Computed values

Formula, Space group, System, Functional, Mean biaxial stress (tension positive) [GPa]
tetragonal VCrPt6, P4/mmm, -0.75% biaxial strain in the (001) plane, hybrid DFT (HSE06), -2.052
tetragonal Sb2InSn, P4/mmm, -1% biaxial strain in the (001) plane, DFT-PBEsol, -1.721